First-principles data

| Compound | Symmetry | Case | Functional | Result |
|---|---|---|---|---|
| monoclinic Mn10NiN8 | C2/m | - | r2SCAN meta-GGA | energy above hull 55 meV/atom; cohesive energy 4.46 eV/atom; states at Fermi level 0.33 per eV per atom; unenhanced Sommerfeld coefficient 14.8 mJ/(mol K²); density 6.27 g/cm³ |
| orthorhombic CuRhMo | Imm2 | - | r2SCAN meta-GGA | energy above hull 82 meV/atom; cohesive energy 5.03 eV/atom; states at Fermi level 0.60 per eV per atom; unenhanced Sommerfeld coefficient 4.26 mJ/(mol K²); density 10.7 g/cm³ |
| monoclinic Cu3Co (010) surface | C2/m | 4.9 Å thin film | PBEsol+DMFT | electronic heat capacity coefficient γ 81.68 mJ/(mol K²) |
| monoclinic Zn2Y8S | C2/m | - | r2SCAN meta-GGA | energy above hull 53 meV/atom; cohesive energy 4.05 eV/atom; states at Fermi level 0.55 per eV per atom; unenhanced Sommerfeld coefficient 14.2 mJ/(mol K²); density 4.70 g/cm³ |
| NiCu2 | P-3m1 | +0.75% uniaxial strain along [11-20] | PBEsol+DMFT | electronic heat capacity coefficient γ 7.443 mJ/(mol K²) |
| hexagonal Ti6BSe2 | P-62m | - | r2SCAN meta-GGA | energy above hull 6 meV/atom; cohesive energy 5.19 eV/atom; states at Fermi level 0.77 per eV per atom; unenhanced Sommerfeld coefficient 16.38 mJ/(mol K²); density 5.72 g/cm³ |
| TiVPt6 | P4/mmm | - | PBEsol+DMFT | electronic heat capacity coefficient γ 51.664 mJ/(mol K²) |
| orthorhombic Ti2ZrO | Cmmm | - | r2SCAN, harmonic, at constant volume | harmonic heat capacity at 298 K by r2SCAN 85.2 J/(mol K) |
| cubic PdNb3 | Pm-3n | - | DFT (PBEsol) | mean linear thermal expansion coefficient at 300 K 6.625 10⁻⁶/K; mean Grüneisen parameter at 300 K 1.670; heat capacity at constant pressure at 300 K 99.28 J/(mol K); entropy at 298.15 K 142.20 J/(mol K) |
| monoclinic Al2ZnAg6 | C2/c | - | r2SCAN meta-GGA | energy above hull 55 meV/atom; cohesive energy 2.88 eV/atom; states at Fermi level 0.22 per eV per atom; unenhanced Sommerfeld coefficient 4.68 mJ/(mol K²); density 8.60 g/cm³ |
| trigonal AgTl2Cs3Br9 | P-3m1 | - | r2SCAN+rVV10 | energy above hull 0.0 meV/atom; cohesive energy 2.82 eV/atom; states at Fermi level 0.09 per eV per atom; unenhanced Sommerfeld coefficient 3.1 mJ/(mol K²); density 5.20 g/cm³; formation energy with spin-orbit coupling -1.233 eV/atom |
| Sc2Cu4Ga3Al | P-4m2 | - | r2SCAN meta-GGA | energy above hull 80 meV/atom; cohesive energy 3.95 eV/atom; states at Fermi level 0.48 per eV per atom; unenhanced Sommerfeld coefficient 11.3 mJ/(mol K²); density 6.15 g/cm³ |
| tetragonal Pd5LaCaGe2 | P4/mmm | - | r2SCAN meta-GGA | energy above hull 40 meV/atom; cohesive energy 4.59 eV/atom; states at Fermi level 0.40 per eV per atom; unenhanced Sommerfeld coefficient 8.46 mJ/(mol K²); density 8.46 g/cm³ |
| Zr2Sb | I4/mmm | - | r2SCAN meta-GGA | vibrational entropy (50 K) 11.1 J/(mol K); vibrational entropy (100 K) 37.2 J/(mol K); vibrational entropy (200 K) 79.2 J/(mol K); vibrational entropy (298 K) 107.1 J/(mol K); vibrational entropy (600 K) 158.1 J/(mol K); vibrational entropy (1000 K) 195.9 J/(mol K) |
| hexagonal RuMoP | P-62m | - | PBEsol+DMFT | electronic heat capacity coefficient γ 9.393 mJ/(mol K²) |
| Sr2Pd4AgSb3 | P-4m2 | - | r2SCAN meta-GGA | energy above hull 0.0 meV/atom; cohesive energy 3.82 eV/atom; states at Fermi level 0.44 per eV per atom; unenhanced Sommerfeld coefficient 10.4 mJ/(mol K²); density 7.82 g/cm³; formation energy with spin-orbit coupling -0.764 eV/atom |
| orthorhombic Al3Nb12Sb | Pmmm | - | r2SCAN meta-GGA | energy above hull 32 meV/atom; cohesive energy 5.91 eV/atom; states at Fermi level 1.29 per eV per atom; unenhanced Sommerfeld coefficient 48.6 mJ/(mol K²); density 7.73 g/cm³; formation energy with spin-orbit coupling -0.256 eV/atom |
| tetragonal Sn4VTi | I4/mcm | - | r2SCAN meta-GGA | energy above hull 60 meV/atom; cohesive energy 3.84 eV/atom; states at Fermi level 0.43 per eV per atom; unenhanced Sommerfeld coefficient 6.06 mJ/(mol K²); density 7.27 g/cm³; formation energy with spin-orbit coupling -0.108 eV/atom |
| rhombohedral Ga2Zr5C3 | R-3m | - | r2SCAN meta-GGA | vibrational entropy (50 K) 23 J/(mol K); vibrational entropy (100 K) 75 J/(mol K); vibrational entropy (200 K) 173 J/(mol K); vibrational entropy (298 K) 250 J/(mol K); vibrational entropy (600 K) 406 J/(mol K); vibrational entropy (1000 K) 530 J/(mol K) |
| Ti2Pd2Ag | - | (100) film, about 15 Å thick (on the ordered crystal's own axes), with Au for the outermost Pd | PBEsol+DMFT | electronic heat capacity coefficient γ 19.975 mJ/(mol K²) |
| La4NiGe3 | Pmm2 | - | r2SCAN meta-GGA | energy above hull 128 meV/atom; cohesive energy 4.75 eV/atom; states at Fermi level 0.76 per eV per atom; unenhanced Sommerfeld coefficient 14.40 mJ/(mol K²); density 6.58 g/cm³ |
| tetragonal CrV4S4 | I4/m | - | PBEsol+DMFT | electronic heat capacity coefficient γ 15.732 mJ/(mol K²) |
| monoclinic MnCa5O6 | C2/m | - | r2SCAN+U | vibrational entropy (50 K) 7 J/(mol K); vibrational entropy (100 K) 47 J/(mol K); vibrational entropy (200 K) 155 J/(mol K); vibrational entropy (298 K) 248 J/(mol K); vibrational entropy (600 K) 438 J/(mol K); vibrational entropy (1000 K) 587 J/(mol K) |
| tetragonal InCu2Ni | P4/mmm | - | PBEsol+DMFT | electronic heat capacity coefficient γ 5.576 mJ/(mol K²) |
| hexagonal Al2Pt3La | P6/mmm | - | r2SCAN, harmonic | ratio of the lowest phonon gap's upper edge to its lower (1 if there is no gap) by r2SCAN 1.33; zero-point energy by r2SCAN 30.8 meV per atom; vibrational entropy at 298 K by r2SCAN 220.8 J/(mol K) |
| Sc5Re2C7 | Cmmm | - | r2SCAN meta-GGA | energy above hull 0.0 meV/atom; cohesive energy 6.93 eV/atom; states at Fermi level 0.18 per eV per atom; unenhanced Sommerfeld coefficient 5.9 mJ/(mol K²); density 6.63 g/cm³; formation energy with spin-orbit coupling -0.603 eV/atom |
| orthorhombic Au5Sr6 | Immm | - | r2SCAN meta-GGA | energy above hull 62 meV/atom; cohesive energy 3.24 eV/atom; states at Fermi level 0.72 per eV per atom; unenhanced Sommerfeld coefficient 18.8 mJ/(mol K²); density 7.58 g/cm³; formation energy with spin-orbit coupling -0.704 eV/atom |
| Zr3Ti3GaSb2 | P-62m | - | PBEsol+DMFT | electronic heat capacity coefficient γ 8.604 mJ/(mol K²) |
| HfVMo2N4 | P3m1 | -1% biaxial strain in the (0001) plane | PBEsol+DMFT | electronic heat capacity coefficient γ 15.024 mJ/(mol K²) |
| monoclinic AlInBAs3 | Cm | - | PET-OMAD-S (machine-learned potential) | lowest optical phonon at the zone centre (negative if imaginary) 66.68 cm⁻¹; mean linear thermal expansion coefficient at 300 K 5.384 10⁻⁶/K; mean Grüneisen parameter at 300 K 0.701; heat capacity at constant pressure at 300 K 130.20 J/(mol K); entropy at 298.15 K 171.54 J/(mol K) |
| tetragonal Ni2NdB2C | I4/mmm | - | r2SCAN meta-GGA | energy above hull 0.0 meV/atom; states at Fermi level 0.36 per eV per atom; unenhanced Sommerfeld coefficient 5.04 mJ/(mol K²); density 7.25 g/cm³ |
| CoTi2Te4 | C2/m | - | PBEsol+DMFT | electronic heat capacity coefficient γ 26.502 mJ/(mol K²) |